Calculated properties

According to r2SCAN+rVV10 with HSE06 band edges, V(110) on Ca-ended orthorhombic perovskite-structured CaZrO3(010) has an n-SBH of 0.77 eV.